Simulation summary

[r2SCAN+rVV10, harmonic] defect chalcopyrite cadmium indium telluride (CdIn2Te4): ratio of the lowest phonon gap's upper edge to its lower (1 if there is no gap) by r2SCAN = 1.13, zero-point energy by r2SCAN = 19.5 meV per atom, vibrational entropy at 298 K by r2SCAN = 324.8 J/(mol K)
[r2SCAN] intermetallic TaW5Mo6 (space group Immm): energy above hull = 0.0 meV/atom, cohesive energy = 6.86 eV/atom, states at Fermi level = 0.43 per eV per atom, unenhanced Sommerfeld coefficient = 12.2 mJ/(mol K²), density = 14.59 g/cm³, formation energy with spin-orbit coupling = -0.055 eV/atom